| formula | space group | theory | remark | result |
|---|---|---|---|---|
| TiMoTa2Si4 | Pmm2 | DFT (r2SCAN) | - | unit cell volume (Z = 1) 122.7 Å³; volume per atom 15.34 Å³ |
| Pt4RhPdTa6 | I4/mmm | DFT (r2SCAN) | - | cell volume (24 atoms) 384.4 Å³ |
| BePt4Ge2Si | P2_1 | DFT (PBEsol) | - | unit-cell volume (Z = 2) 235.5 Å³ |
| Zr | Fm-3m | DFT (LDA) | - | unit-cell volume (4 atoms) 86.29 Å³ |
| TiV4C5 | R-3m | GFN1-xTB (tight binding) | - | unit cell volume (hexagonal axes) 265.4 Å³; number of atoms in the cell 30 |
| WPt2Ni | I4/mmm | OFR2 | - | unit-cell volume (8 atoms) 111.5 Å³; volume per atom 13.94 Å³ |
| NiHf4Ge4 | C2/m | DFT (PBEsol) | - | volume of the unit cell (18 atoms) 303.3 Å³ |
| vanadium(V) oxide | P2_1/m | r²SCAN+rVV10 | - | conventional cell volume (Z = 8) 705.6 Å³ |
| GaTa2 | I4/mmm | N12 | - | unit cell volume (6 atoms) 100.6 Å³; volume per atom 16.77 Å³ |
| Mg3TeO6 | R-3 | MACE-MPA-0+D3(BJ) (machine-learned potential) | - | volume of the unit cell (hexagonal axes, Z = 6) 664.4 Å³; volume per atom 11.07 Å³ |
| Al3PAsSb | P3m1 | DFT (PBE) | - | unit cell volume (6 atoms) 148.2 Å³ |
| SrGa2As2 | P63/mmc | optB88-vdW | - | unit cell volume 254.1 Å³; number of atoms in the cell 10 |
| Zr2WMoS8 | P3m1 | GFN1-xTB (tight binding) | doubtful: it relaxed to a cell whose proportions differ from the given one's by over 8% | unit-cell volume (12 atoms) 230.9 Å³ |
| Pd8Fe2Nb | C2/m | DFT (r2SCAN) | - | conventional cell volume (Z = 2) 324.1 Å³ |
| Tl3InP2Bi2 | C2 | r²SCAN+D3(BJ) | - | cell volume V (Z = 2) 521.4 Å³ |
| GaMgLiO3 | Imm2 | DFT (PBEsol) | - | unit cell volume (Z = 2) 106.6 Å³ |
| B4P3Bi | I-42m | DFT (r2SCAN) | - | cell volume V 214.1 Å³; number of formula units Z 2; volume per atom 13.38 Å³ |
| GaNaRb2I4 | P2/m | hybrid DFT (HSE06) | - | cell volume V (8 atoms) 345.0 Å³ |
| ordered Hf1.5Zr0.5N | Amm2 | DFT (PBEsol) | - | volume of the conventional unit cell (12 atoms) 183.4 Å³ |
| ZrNbO4 | R-3m | LAK | - | conventional cell volume (hexagonal axes) 200.0 Å³; number of atoms in the cell 18 |
| V2RbCsN4 | F-43m | SevenNet-0 (machine-learned potential) | - | unit cell volume 583.9 Å³; number of formula units Z 4 |
| PbCoTc2O6 | R3 | r²SCAN+U | - | cell volume V (hexagonal axes, 30 atoms) 352.8 Å³ |
| Li2RaGeTe2Se2 | Fmm2 | DFT (r2SCAN) | - | unit cell volume 963.0 Å³; number of atoms in the cell 32 |
| Mg4Sc | I4/m | PET-OMAD-S (machine-learned potential) | - | unit cell volume (10 atoms) 226.2 Å³ |